DFT results

crystal & space group & method & formation energy per atom [eV per atom] \\
\hline
TbTiO₃F & P2₁/c & DFT (r2SCAN) & -3.79 \\